DFT results

[DFT-PBEsol] Cu₄SiGeTe₆ (Cm): cell volume (24 atoms) = 619.0 Å³
[vdW-DF-cx] NbN (Fm-3m): volume of the conventional unit cell = 84.64 Å³, number of atoms in the cell = 8, volume per atom = 10.58 Å³
[hybrid DFT (HSE06)] Cs4KRb3Cd8Sb4As4 (P1): unit cell volume = 806.7 Å³, number of atoms in the cell = 24, volume per atom = 33.61 Å³
[r2SCAN+U] MnGeO₄ (Cmmm): unit cell volume (12 atoms) = 111.6 Å³